First-principles data

ScSbO4 (space group #14)
functional: LAK
unit cell volume: 144.2 Å³
number of formula units Z: 2
volume per atom: 12.02 Å³